First-principles data

substitutional Ge on the Si site at the TiSi(101)/Si(001) interface, 1.69 × 10¹⁴ atoms per square centimeter / r2SCAN meta-GGA (remark: an idealized interface; this method failed its lab check) / segregation energy (from the interior of Si): -0.05 eV / segregation energy (from the interior of TiSi): -0.38 eV / partition energy (inside TiSi less inside Si): 0.34 eV / shift of the electron barrier (doped less clean): -0.01 eV
As-terminated ErAs(001)/GaAs(001) heterointerface with In substituted for Ga, 0.78 × 10¹⁴ atoms per square centimeter / r2SCAN meta-GGA (remark: an idealized interface; this method failed its lab check on Si and Ge) / segregation energy (from the interior of GaAs): -0.21 eV